{"compound": "rubidium tetrachloroaurate (RbAuCl4)", "space_group": "C2/c", "system": "at 300 K", "method": "r2SCAN+rVV10", "phonon frequency below which 50% of the heat is carried for a grain size of 100 nm [1/cm]": 27, "phonon frequency below which 90% of the heat is carried for a grain size of 100 nm [1/cm]": 73}
{"compound": "Cs2CrPu2Se6", "space_group": "C2/m", "method": "r2SCAN+rVV10", "⟨V_Bader⟩(Cs) [Å³]": 38.1, "⟨V_Bader⟩(Cr) [Å³]": 11.4, "⟨V_Bader⟩(Pu) [Å³]": 20.7, "⟨V_Bader⟩(Se) [Å³]": 35.4}
{"compound": "CoRhF6", "space_group": "R-3", "system": "(11-20) facet, 7.4 Å film", "method": "r²SCAN", "average nearest-neighbor distance [Å]": 1.881, "slab thickness between the outermost nuclei [Å]": 7.856, "minimum nearest-neighbour distance [Å]": 1.722}
{"compound": "magnesium nitride chloride (Mg2NCl)", "space_group": "R-3m", "method": "PET-OMat-S+D3(BJ) (machine-learned potential)", "enthalpy of formation [eV atom⁻¹]": -1.39}
{"compound": "Mo(100)/monolayer WSe2 junction", "method": "r2SCAN+rVV10 with HSE06 band edges", "remark": "this method failed a lab check: a barrier's change between two contacts, against spectra", "barrier height Φ_Bn [eV]": 0.653, "barrier height Φ_Bp [eV]": 1.097}
{"compound": "Sr4As2O(110) (I4/mmm) on a Mg3Sb2(10-11) (P-3m1) substrate", "method": "r2SCAN+rVV10 with HSE06 band edges", "valence band offset of Sr4As2O with respect to Mg3Sb2 [eV]": -0.86, "conduction band offset of Sr4As2O with respect to Mg3Sb2 [eV]": 0.37}
{"compound": "Ni3Zn", "space_group": "C2/m", "method": "r²SCAN", "lightness (L*)": 84, "color coordinate a*": 0.00, "color parameter b*": 5, "chroma C*": 5}
{"compound": "VPd2", "space_group": "Immm", "method": "rMS-RPBEl", "DOS near E_F (about ±0.4 eV) [states/eV per atom]": 0.788}